Be3TeSe2 (space group I-4m2, no. 119), temperature: 300, grain: 20 / Boltzmann equation in PET-MAD, on a structure that the potential relaxed and DFT didn't / wave-like tunneling fraction of κL at room temperature from the Boltzmann transport equation with a machine learning potential: 0.18 % / τ_4ph⁻¹/τ_tot⁻¹ for heat-carrying phonons at room temperature (machine-learned potential, Boltzmann equation): 7.2 % / phonon mean free path at 50% cumulative lattice thermal conductivity at room temperature (BTE, machine-learning potential): 144.6 nm / aa component of the lattice thermal conductivity tensor at room temperature (phonon Boltzmann equation, ML interatomic potential): 55.21 W m⁻¹ K⁻¹ / MLIP-BTE κl ∥ b at room temperature: 55.21 W m⁻¹ K⁻¹ / lattice thermal conductivity along [001] at room temperature obtained by solving the BTE with MLIP force constants: 32.65 W m⁻¹ K⁻¹
Sr2MnPt3Ga4 (space group P-4m2, no. 115) / DFT (r2SCAN) / calculated band gap Eg: 0.00 eV
PdNiF6 (space group R-3, no. 148), substitutional Cu impurity at the Ni site (Cu_Ni), 1-in-4 replacement / DFT-LDA / net spin magnetisation per cell: 7 μB / maximum atom-resolved spin moment: 1.563 μB
AuCu3In2 (space group Amm2, no. 38) / hybrid DFT (HSE06) / volume: 16.2 A^3/atom
Li2MnHf2Se6 (space group C2/m, no. 12) / DFT (r2SCAN) / conduction-band effective mass: 0.70 m0
BaCaBeSb2 (space group Cmc2_1, no. 36), (100) in-plane biaxial strain of -1.6% / DFT (r2SCAN) (remark: without LO-TO splitting) / highest optical phonon frequency at Γ: 371 cm⁻¹
B1 sodium fluoride / PBEsol, Reuss's bound at 300 K, on the crystal relaxed again in that / incompressibility: 42 GPa; vs expt.: bulk modulus = 48.5 GPa (single crystal, 300 K, from measured single-crystal elastic constants)
Ba2SrPbTe4 (space group P2/m, no. 10), lattice fixed to that of Ba2SrCaTe4 / DFT (r2SCAN) / mean nearest-neighbour distance: 3.366 Å / ⟨d⟩ from the Pb site to its 6 NNs: 3.326 Å
FeCo8 (space group I4/mmm), (301) surface / DFT (r2SCAN) / surface energy σ: 2.42 J/m²
AgCuCdSnSe4 (space group I-4, no. 82), substitutional Gd impurity at the Cd site (Gd_Cd) / hybrid DFT (HSE06) (remark: 4f levels left out) / ε(+/0) − Ev: 0.61 eV / Ec − ε(+/0): 0.00 eV
ScHf2Ni4Ge4 (space group Immm, no. 71) / DFT (r2SCAN) / volume: 14.8 A^3/atom
BeGeSb2 (space group I-42d) / hybrid DFT (HSE06) / calculated smallest direct band-gap energy Eg,dir: 0.92 eV / calculated fundamental gap including spin–orbit effects: 0.31 eV / calculated smallest same-k valence-to-conduction gap with SOC: 0.71 eV
Mg5Se4Te (space group I4/m) / sX-LDA / calculated smallest valence-to-conduction band gap at the same k-point: 1.923 eV
Tb2OSeF2 (space group P63/m), at 600 K / DFT (r2SCAN) / median velocity of phonons carrying heat along the worst-conducting direction: 1.9 km/s / median heat-carrier lifetime in the least thermally conductive direction: 12 ps
Sr2MgPaS5 (space group Cmc2_1, no. 36) / r2SCAN shifted to the HSE06 gap / calculated offset of the absorption onset above the band gap: 0.16 eV / absorption threshold for vertical transitions at α = 10 μm⁻¹: 4.51 eV / absorption coefficient at 589 nm from direct transitions: 0.69 per μm / ideal PCE at 0.5 μm absorber thickness (direct transitions only): 13.9 %
GaAl2PSb2 (space group Imm2), (100) surface, 8.4 Å film / vdW-DF2 (remark: doubtful: it includes the strain energy of another functional's geometry) / surface energy σ: 0.53 J/m²